First-principles data

NaO2 (C2/c)
functional: HSE06+D3
computed bandgap: 2.21 eV